crystal & symmetry & functional & result \\
\hline
BBaLiS$_{3}$ & No. 14 & DFT-r2SCAN & ⟨V$_{Bader}$⟩(Li) 3.6 Å3; ⟨V$_{Bader}$⟩(Ba) 26.7 Å3; ⟨V$_{Bader}$⟩(B) 4.4 Å3; ⟨V$_{Bader}$⟩(S) 31.7 Å3 \\
Ba3RuO7 & P4/mbm & DFT-r2SCAN & ⟨V$_{Bader}$⟩(Ba) 22.9 Å3; ⟨V$_{Bader}$⟩(Ru) 8.3 Å3; ⟨V$_{Bader}$⟩(O) 13.5 Å3 \\
Y3Pd4P4 & Immm & DFT-r2SCAN & ⟨V$_{Bader}$⟩(Y) 14.4 Å3; ⟨V$_{Bader}$⟩(Pd) 17.4 Å3; ⟨V$_{Bader}$⟩(P) 19.6 Å3 \\
CuGaTi & No. 74 & DFT-r2SCAN & ⟨V$_{Bader}$⟩(Ti) 12.1 Å3; ⟨V$_{Bader}$⟩(Cu) 14.6 Å3; ⟨V$_{Bader}$⟩(Ga) 16.1 Å3 \\
Ta6NbW2 & C2/m & DFT-r2SCAN & ⟨V$_{Bader}$⟩(Ta) 17.0 Å3; ⟨V$_{Bader}$⟩(Nb) 15.7 Å3; ⟨V$_{Bader}$⟩(W) 19.9 Å3 \\
CaCs$_{2}$Te$_{4}$Th & No. 10 & r2SCAN+rVV10 & ⟨V$_{Bader}$⟩(Cs) 40.7 Å3; ⟨V$_{Bader}$⟩(Ca) 15.2 Å3; ⟨V$_{Bader}$⟩(Th) 24.4 Å3; ⟨V$_{Bader}$⟩(Te) 51.8 Å3 \\
SrRu4As12 & Im-3 & DFT-r2SCAN & ⟨V$_{Bader}$⟩(Sr) 17.6 Å3; ⟨V$_{Bader}$⟩(Ru) 16.9 Å3; ⟨V$_{Bader}$⟩(As) 19.0 Å3 \\
Ag$_{3}$YZn$_{8}$ & No. 156 & DFT-r2SCAN & ⟨V$_{Bader}$⟩(Y) 15.3 Å3; ⟨V$_{Bader}$⟩(Ag) 19.4 Å3; ⟨V$_{Bader}$⟩(Zn) 15.0 Å3 \\